## rock-salt ZrN in Fm-3m
PBEsol results
total spin moment per formula unit: 0.00 μB

## Pt3La4 in I-43d
PBEsol results
total spin moment: 0.00 μB per formula unit

## rock-salt CrN in Fm-3m
r²SCAN results
remark: not the ground state
total spin moment: 2.94 μB per formula unit

## Cr2Ge2STe3 in R3m
PBEsol results
remark: another spin order may be lower
M_tot per f.u.: 8.00 Bohr magnetons

## Ca35WN12Te18 in P1
r2SCAN+rVV10 results
total magnetic moment: 0.00 μB/formula unit

## AcSbSe3 in P21/c
r2SCANh results
net moment: 0.00 μB/formula unit

## Mn2LiNaSe4 in Pm
PBEsol results
remark: another spin order may be lower
net magnetic moment: 8.0 μB per formula unit

## GaIn2As3 in I-4m2
r²SCAN results
magnetic moment: 0.00 μB/formula unit

## Al3W4B4 in P42/nmc
r2SCAN+rVV10 results
magnetic moment per formula unit: 0.00 μB

## SnCu2ZnO5 in P3m1
rev-vdW-DF2 results
remark: another spin order may be lower
net magnetic moment: 0.67 μB per formula unit

## Cr2Ca6N6H in R-3
r²SCAN results
remark: the magnetic order is undecided
total spin moment: 0.00 μB/formula unit

## LiSi2C2 in R-3m
r²SCAN results
net magnetic moment: 0.00 μB per formula unit